Simulation summary

When Sr2LuPO6 in Fm-3m (started as R-3) is calculated with r²SCAN, the total-energy difference E − E_Fm-3m is 0.00 meV per atom.